{"formula": "BaSrPtSi", "sg": "R3m", "xc": "r2SCAN+rVV10", "plasma frequency ωp [eV]": 2.88, "Fermi velocity vF (rms) [×10⁵ m/s]": 3.32, "ρλ [×10⁻¹⁶ Ω m²]": 25.4, "ωp,min [eV]": 1.19, "largest principal plasma frequency [eV]": 3.43, "resistivity × MFP along the best axis [×10⁻¹⁶ Ω m²]": 19.0}
{"formula": "tetragonal Ti8Ni3Ru", "sg": "P4/mmm", "xc": "r²SCAN", "plasma frequency ωp [eV]": 3.87, "Fermi velocity vF (rms) [×10⁵ m/s]": 3.42, "ρλ [×10⁻¹⁶ Ω m²]": 11.7, "ωp,min [eV]": 2.67, "largest principal plasma frequency [eV]": 4.35, "resistivity × MFP along the best axis [×10⁻¹⁶ Ω m²]": 9.26}
{"formula": "monoclinic Y2RhCu2", "sg": "C2/m", "xc": "r²SCAN", "plasma frequency ωp [eV]": 3.35, "Fermi velocity vF (rms) [×10⁵ m/s]": 4.08, "ρλ [×10⁻¹⁶ Ω m²]": 19.0, "ωp,min [eV]": 2.78, "largest principal plasma frequency [eV]": 3.88, "resistivity × MFP along the best axis [×10⁻¹⁶ Ω m²]": 14.0}
{"formula": "Cs2CeThSe4", "sg": "P2/m", "xc": "r2SCAN+rVV10", "plasma frequency ωp [eV]": 1.54, "Fermi velocity vF (rms) [×10⁵ m/s]": 2.03, "ρλ [×10⁻¹⁶ Ω m²]": 46.1, "ωp,min [eV]": 1.10, "largest principal plasma frequency [eV]": 1.79, "resistivity × MFP along the best axis [×10⁻¹⁶ Ω m²]": 34.3}
{"formula": "monoclinic Ag2Br4Cl", "sg": "C2/m", "xc": "r2SCAN+rVV10", "plasma frequency ωp [eV]": 0.48, "Fermi velocity vF (rms) [×10⁵ m/s]": 1.22, "ρλ [×10⁻¹⁶ Ω m²]": 311, "ωp,min [eV]": 0.32, "largest principal plasma frequency [eV]": 0.57, "resistivity × MFP along the best axis [×10⁻¹⁶ Ω m²]": 229}
{"formula": "monoclinic Li3Cd2IrO6", "sg": "C2/m", "xc": "r²SCAN", "plasma frequency ωp [eV]": 1.01, "Fermi velocity vF (rms) [×10⁵ m/s]": 1.87, "ρλ [×10⁻¹⁶ Ω m²]": 94.5, "ωp,min [eV]": 0.05, "largest principal plasma frequency [eV]": 1.43, "resistivity × MFP along the best axis [×10⁻¹⁶ Ω m²]": 48.4}
{"formula": "orthorhombic Ti2AgAu", "sg": "Pmma", "xc": "r²SCAN", "plasma frequency ωp [eV]": 3.27, "Fermi velocity vF (rms) [×10⁵ m/s]": 3.59, "ρλ [×10⁻¹⁶ Ω m²]": 17.9, "ωp,min [eV]": 2.52, "largest principal plasma frequency [eV]": 3.91, "resistivity × MFP along the best axis [×10⁻¹⁶ Ω m²]": 13.3}
{"formula": "tetragonal NbV3Mo2", "sg": "P4/mmm", "xc": "r²SCAN", "plasma frequency ωp [eV]": 6.25, "Fermi velocity vF (rms) [×10⁵ m/s]": 4.39, "ρλ [×10⁻¹⁶ Ω m²]": 6.25, "ωp,min [eV]": 4.80, "largest principal plasma frequency [eV]": 6.86, "resistivity × MFP along the best axis [×10⁻¹⁶ Ω m²]": 5.21}
{"formula": "V10Ge6N", "sg": "P-31m", "xc": "r²SCAN", "plasma frequency ωp [eV]": 1.41, "Fermi velocity vF (rms) [×10⁵ m/s]": 1.20, "ρλ [×10⁻¹⁶ Ω m²]": 33.1, "ωp,min [eV]": 1.31, "largest principal plasma frequency [eV]": 1.59, "resistivity × MFP along the best axis [×10⁻¹⁶ Ω m²]": 25.4}
{"formula": "orthorhombic Mg2Ag3Au3", "sg": "Immm", "xc": "r²SCAN", "plasma frequency ωp [eV]": 6.95, "Fermi velocity vF (rms) [×10⁵ m/s]": 10.9, "ρλ [×10⁻¹⁶ Ω m²]": 11.4, "ωp,min [eV]": 6.63, "largest principal plasma frequency [eV]": 7.16, "resistivity × MFP along the best axis [×10⁻¹⁶ Ω m²]": 10.7}
{"formula": "tetragonal Ba2In3GaAl4", "sg": "P-4m2", "xc": "r²SCAN", "plasma frequency ωp [eV]": 3.41, "Fermi velocity vF (rms) [×10⁵ m/s]": 7.13, "ρλ [×10⁻¹⁶ Ω m²]": 32.5, "ωp,min [eV]": 2.01, "largest principal plasma frequency [eV]": 3.92, "resistivity × MFP along the best axis [×10⁻¹⁶ Ω m²]": 25.2}
{"formula": "trigonal V4Au2CN", "sg": "P-3m1", "xc": "r²SCAN", "plasma frequency ωp [eV]": 3.57, "Fermi velocity vF (rms) [×10⁵ m/s]": 3.17, "ρλ [×10⁻¹⁶ Ω m²]": 13.3, "ωp,min [eV]": 3.14, "largest principal plasma frequency [eV]": 3.76, "resistivity × MFP along the best axis [×10⁻¹⁶ Ω m²]": 11.2}